DFT results

According to HSE06, tetragonal Ba2ZnN2 (I4/mmm, tetragonal) has a magnetization M of 0.00 μB per atom.
At the r2SCAN level, Lu2IrPd (Amm2) shows a magnetization M of 0.00 μB per atom.
According to r2SCAN, tetragonal UNiAs2 (P4/nmm, tetragonal) has a magnetization M of 0.00 μB per atom.
According to r2SCAN+rVV10, CsGaO2 (I-42d) has a magnetization M of 0.00 μB per atom.